DFT results

MgZrCu<sub>4</sub> (space group F-43m), neutral Mg vacancy (V<sub>Mg</sub>), 24-atom simulation cell / HSE06 hybrid DFT / DOS within ~0.4 eV of E<sub>F</sub>: 0.412 states/eV per atom
Ag14AuTe (space group #38) / r2SCAN meta-GGA / plasma frequency ω<sub>p</sub>: 4.68 eV / RMS Fermi velocity: 7.50 ×10⁵ m/s / product of resistivity and mean free path: 18.5 ×10⁻¹⁶ Ω m² / plasma frequency along the direction where it is lowest: 4.18 eV / highest plasma frequency ω<sub>p</sub> in any direction: 5.05 eV / resistivity × MFP along the best axis: 16.9 ×10⁻¹⁶ Ω m²
K<sub>2</sub>NiI<sub>4</sub> (space group P-1) / r2SCAN+U+rVV10 / hull distance: 50 meV per atom / theoretical density: 3.91 g/cm^3 / formation enthalpy with spin-orbit coupling: -1.025 eV/atom
SrPd2Pt3 (space group P6/mmm) / r2SCAN meta-GGA / shear elastic modulus: 70.5 GPa / Young's modulus of elasticity: 184 GPa / Poisson coefficient: 0.31 / theoretical density: 13.2 g/cm^3 / bulk modulus: 157 GPa / universal anisotropy: 0.07